DFT results

Formula & Space group & Theory & Estimated depth of the Ce³⁺ 5d level below the conduction band edge [eV] \\
\hline
gadolinium oxycarbodiimide & P$\bar{3}$m1 & PBEsol, at the ground state's structure & 0.53 \\